Li2BaMnV2O8 in P-3 by Boltzmann equation in r²SCAN+U -> wave-like tunneling fraction of the lattice thermal conductivity at 300 K from the Boltzmann transport equation with r2SCAN+U 10.49 %, r2SCAN+U BTE mode-averaged phonon linewidth normalized by frequency at 300 K 2.29 %